Calculated properties

crystal  space group  method  result
Zr<sub>2</sub>Pd<sub>5</sub>Pt<sub>5</sub>  No. 12  r2SCAN meta-GGA  mean Bader atomic volume of zirconium 11.7 Å3; mean Bader atomic volume of palladium 15.4 Å3; mean Bader atomic volume of platinum 18.0 Å3
Ba<sub>3</sub>GaO<sub>4</sub>F  No. 140  r2SCAN meta-GGA  Ga-site V<sub>zz</sub> -3.64 ×10²¹ V/m²; Ga quadrupolar asymmetry parameter η<sub>Q</sub> 0.00; Ga quadrupolar coupling constant C<sub>Q</sub> (absolute value) 15.1 MHz; position of the highest-frequency peak in the gallium NQR spectrum 7.53 MHz; O-site V<sub>zz</sub> 4.76 ×10²¹ V/m²; O quadrupolar asymmetry parameter η<sub>Q</sub> 0.54